When MgPt3Ga3 [R-3] is calculated with DFT-r2SCAN, the absorption cross section per unit volume of a small sphere in water from 400 to 700 nm is 13 μm²/μm³ and the absorption cross section per unit volume of a small sphere in water from 700 to 1350 nm is 4.7 μm²/μm³.
We ran r2SCAN+rVV10 on SiO2-La2O3-MgO-K2O glass (18.3 mol% La2O3, 9.8 mol% MgO and 3.7 mol% K2O, balance SiO2) (remark: a learned potential made the glass; this method failed its lab check; its conductivities tend to be low) and found that its κAF at 100 K is 0.351 W m-1 K-1, its κAF at 150 K is 0.461 W m-1 K-1, its κAF at 200 K is 0.536 W m-1 K-1, its κAF at 250 K is 0.589 W m-1 K-1, its κAF at 400 K is 0.683 W m-1 K-1 and its κAF at 500 K is 0.716 W m-1 K-1.
When Nd4Rh4Ge3 [C2/c, #15] is calculated with DFT-r2SCAN, the C11 is 163 GPa, the C12 is 81.0 GPa, the C13 is 85.5 GPa, the C22 is 148 GPa, the C23 is 85.3 GPa and the C33 is 148 GPa.
When Fe2Ni5Pd5 [Pmmm, #47] (Pmmm atomic arrangement with 33% mixed pairs) is calculated with BEEF-vdW, the net magnetic moment μ is 0.90 μB/atom.
When a (100)-oriented surface of MgCdS2 [Pna2_1, #33] (7.1 Å thick) is calculated with SCAN, the E_vac − E_CBM is 3.68 eV.
We ran optPBE-vdW on CuAg2NbS3Te [Cc, #9] (remark: doubtful: it includes the strain energy of another functional's geometry) and found that its relative energy vs. the Cm ordering with 67% heteroatomic pairs is 10.22 meV atom⁻¹.
We ran DFT-r2SCAN on Mg2CdSc6In3 [C2/m, #12] (ε_biax = +1.2% in the (100) plane) and found that its average volume per atom is 22.6 Å3/atom.
When SrCd5Cl12 [C2/m] is calculated with r2SCAN+rVV10, the CB effective mass mn* within the layers is 0.39 m0, the density of states effective mass for electrons is 0.42 m0, the NC (300 K) is 6.8e+18 cm^-3, the energy separation between the two lowest conduction bands is 0.94 eV, the hole effective mass is 7.1 m0 and the intralayer hole effective mass is 9.3 m0.